{"compound": "Ta7Nb2", "space_group": "P-3m1", "system": "(0001) surface, ending in half a plane of Nb over Ta", "method": "r²SCAN", "mean surface energy [J/m²]": 2.80, "mean tensile surface stress averaged over directions [N/m]": 1.8}
{"compound": "GeAsSe", "space_group": "Pnna", "system": "at 300 K", "method": "r²SCAN+rVV10", "median speed (heat carriers along the worst direction) [km/s]": 1.2, "median lifetime (heat carriers along the worst direction) [ps]": 49}
{"compound": "cubic FeZrTe", "space_group": "F-43m", "method": "r²SCAN", "remark": "signs depend on the cell's orientation", "piezoelectric strain coefficient (d14) [pC/N]": 8.4}
{"compound": "orthorhombic La4P3Se", "space_group": "Cmmm", "method": "r²SCAN+rVV10", "band centre from the Fermi level (filled shells, Se 4p) [eV]": -3.99}
{"compound": "rhombohedral Ba2LaSbO6", "space_group": "R-3", "method": "r²SCAN shifted to the HSE06 gap", "refractive index at 589 nm (across c)": 1.98, "refractive index at 589 nm (along c)": 1.96}
{"compound": "tetragonal LaY2Al", "space_group": "P4/mmm", "method": "r²SCAN", "colour CIELAB (L*)": 79, "colour CIELAB (a*)": 1, "colour CIELAB (b*)": -5, "colour CIELAB (C*)": 6}
{"compound": "cubic Ga3AlSb4", "space_group": "P-43m", "method": "r²SCAN+rVV10", "mean electron mass [m_e]": 0.15}
{"compound": "Li2NbF6", "space_group": "P-31m", "method": "r²SCAN shifted to the HSE06 gap", "calculated onset above band gap [eV]": 0.07, "onset of direct absorption at 10 per μm [eV]": 7.71, "direct absorption at 589 nm [per μm]": 0.00, "efficiency of an ideal solar cell 0.5 μm thick by direct absorption [%]": 5.0}
{"compound": "BaSrCa2Pt", "space_group": "P4/mmm", "method": "r²SCAN", "states at the Fermi level per eV per atom of its element (Ba 5d)": 0.72, "states at the Fermi level per eV per atom of its element (Sr 4d)": 0.85, "states at the Fermi level per eV per atom of its element (Ca 3d)": 0.33, "states at the Fermi level per eV per atom of its element (Pt 5d)": 0.067}
{"compound": "HoCuS2", "space_group": "Pnma", "system": "S vacancy, site 4c at 0.3 0.25 0.26", "method": "r²SCAN with HSE06 band edges", "remark": "further charges may be stable", "emission width at 300 K (hole capture at charge +1) [eV]": 0.46}
{"compound": "hexagonal Gd(OH)3", "method": "r²SCAN", "hole mass (in the ab plane) [m_e]": 2.6, "hole mass (along c) [m_e]": 0.72}
{"compound": "orthorhombic MgZnTe2", "space_group": "Pna21", "system": "(010) facet, 8.9 Å thin film", "method": "PBEsol+U", "remark": "doubtful: it includes the strain energy of another functional's geometry", "surface energy [J/m2]": 0.3}